Simulation summary

DFT (PBEsol) run on Ga3PN2 [P-1, No. 2] finished: volume of the unit cell (12 atoms) = 170.6 Å³, volume per atom = 14.21 Å³
DFT (r2SCAN) run on B32 LiAl finished: volume of the unit cell = 255.2 Å³, number of formula units Z = 8
SevenNet-l3i5 (machine-learned potential) run on Pt8GeSi7 [Pm] finished: volume of the unit cell (16 atoms) = 249.9 Å³, volume per atom = 15.62 Å³
PBE+D3 run on Pd2Al [Pnma, No. 62] finished: volume of the unit cell (12 atoms) = 169.7 Å³
DFT (PBEsol) run on AlBSb2 [R3m] finished: volume of the unit cell (hexagonal axes, Z = 3) = 281.4 Å³
SevenNet-l3i5 (machine-learned potential) run on ScGaO3 [R3c, No. 161] finished: volume of the unit cell (hexagonal axes) = 329.8 Å³, number of atoms in the cell = 30
DFT (PBE) run on cubic Rb2SnBr6 finished: volume of the unit cell = 1334 Å³, number of formula units Z = 4
DFT (r2SCAN) run on UNpN4 [R-3m, No. 166] finished: volume of the unit cell (hexagonal axes, 18 atoms) = 216.7 Å³, volume per atom = 12.04 Å³